Calculated properties

## Co₂AgCu in #166, spins up-down-up-down
MS-B86bl results
net magnetization: 0.0 Bohr magnetons per atom

## YHf2Zr3N6 in C2/m
DFT (r2SCAN) results
elastic tensor component C44: 206 GPa
elastic tensor component C55: 149 GPa
elastic tensor component C66: 142 GPa
elastic tensor component C15: 28.6 GPa
elastic tensor component C25: -15.7 GPa
elastic tensor component C35: -10.3 GPa

## 4H-tin disulfide in #186, F on the S site, site 2b at 1/3 2/3 0.38, in the growth that favours it most
r2SCAN+rVV10 with HSE06 band edges results
remark: further charges may be stable
formation energy at the VBM for charge state +1: -0.99 eV
formation energy at the VBM for charge state -1: 3.25 eV

## HfTeSe in #12
r2SCAN+rVV10 results
modulus of hydrostatic compression: 25.4 GPa

## FeCo₄Ni₇ in #2
DFT (r2SCAN) results
elastic tensor component C24: -3.5 GPa
elastic tensor component C25: 45.4 GPa
elastic tensor component C26: 0.9 GPa
elastic tensor component C34: 5.5 GPa
elastic tensor component C35: 10.4 GPa
elastic tensor component C36: 4.9 GPa

## Al₂CO (aluminum monoxycarbide) in #115
DFT (r2SCAN) results
K/μ: 1.59
P-wave velocity V_P: 9.93 km s⁻¹
transverse speed of sound: 5.81 km s⁻¹
mean sound speed: 6.44 km s⁻¹
Debye temperature (Θ_D): 860 K
glass limit of κ_lat: 2.4 W/m-K

## Nb8PdGe2Sb4 in I-42m
DFT (r2SCAN) results
⟨ε_2^inter⟩ (800–2500 nm): 31

## Ni₄Ag in #166
PET-OMat-S (machine-learned potential) results
softest optical mode frequency at q = 0 (negative if unstable): 63.10 cm-1

## AuAg₃In₂ in #38
hybrid DFT (HSE06) results
calculated energy band gap: 0.0 eV

## Y₇Ni₃ in #186
DFT (r2SCAN) results
closest Y–Ni contact distance: 2.76 angstrom

## Ti (titanium) in #191, +2.4% uniaxial strain along [1-100], other dimensions held
DFT-PBEsol results
remark: without LO-TO splitting
highest-frequency Γ mode without LO–TO splitting: 220 cm-1

## Ba₈PdIn₂ in #12
DFT (r2SCAN) results
closest Ba–Pd contact distance: 3.36 angstrom
closest Ba–In contact distance: 3.58 angstrom